Cu4AuAl (C2/m); DFT (r2SCAN); computed band gap 0.00 eV
Al7 Cu5 Sr1 (Imm2); DFT (r2SCAN); mean Bader basin volume (Sr) 16.7 Å³; mean Bader basin volume (Cu) 17.5 Å³; mean Bader basin volume (Al) 13.2 Å³
Ni4 Ta3 (I4/mmm); DFT (r2SCAN); volume 13.7 Å³ per atom
Au1 Pd14 Zr1 (P4/mmm); DFT (r2SCAN); electrons per atom (filled shells, Zr 4d) 2.7; band centre from the Fermi level (filled shells, Zr 4d) -3.22 eV; electrons per atom (filled shells, Pd 4d) 9.3; band centre from the Fermi level (filled shells, Pd 4d) -2.49 eV; electrons per atom (filled shells, Au 5d) 9.7; band centre from the Fermi level (filled shells, Au 5d) -4.18 eV